[BEEF-vdW] monoclinic CuAg2Co3 in C2/m, #12: enthalpy of formation = 0.3 eV atom⁻¹
[r2SCAN with HSE06 band edges] WB on c-BN(001) (remark: this method failed its lab check): n-type barrier height = 2.74 eV, p-type barrier height = 3.05 eV
[r2SCAN+rVV10] La4GaTeSe2 in P2/m: density of states at the Fermi level = 0.56 per eV per atom
[r2SCAN+U] tetragonal AmFe2RaO5 in P4/nmm, #129: E_above_hull = 12 meV per atom, calculated density = 8.78 g/cc, formation energy per atom including spin-orbit coupling = -2.408 eV atom⁻¹
[r2SCAN] Li2MgPuO4 in I-4m2: mean atomic volume = 11 Å³ per atom
[r2SCAN+rVV10] I41md NbP(001) on Fm-3m LaS(100): smallest cross-interface atomic separation = 2.49 Å, interfacial contact potential = 2.35 eV
[r2SCAN+rVV10 with HSE06 band edges] tetragonal ordered Mg0.5Zn0.5Te in I-42d, #122, N_Te center: (0/−1) acceptor level above the valence band = 0.11 eV, (0/−1) acceptor level below the conduction band = 2.68 eV
[r2SCAN] tetragonal LiNiYSi2 in I-4m2, #119 (remark: without LO-TO splitting): highest phonon wavenumber at q = 0 (without LO–TO splitting) = 529 cm-1
[HSE06] tetragonal ordered Mg0.4Cd0.6Se in I-4m2, #119, V_Mg center (remark: further charges may be stable): (+2/0) transition level above the valence band = 0.72 eV, (+2/0) transition level below the conduction band = 1.53 eV, (0/−2) transition level above the valence band = 0.99 eV, (0/−2) transition level below the conduction band = 1.26 eV
[r2SCAN+rVV10] rhombohedral In3Lu2P5 in R3m, #160: mean atomic volume = 24 Å³ per atom
[HSE06] orthorhombic Fe4CaO6 in Cmcm, #63: size of the largest magnetic moment inside any iron atomic sphere = 3.92 Bohr magnetons
[r2SCAN+rVV10] CuGa3P2Se2 in P-4m2: maximum M_2 (longitudinal acoustic mode) = 37.60 10⁻¹⁵ s³/kg, maximum Brillouin figure of merit n⁷p²/(ρv) = 311.7 10⁻⁹ m² s/kg, pressure derivative of the average refractive index (dn/dP) = -14.03 10⁻³ per GPa, maximum stress-optic coefficient = 29.75 per TPa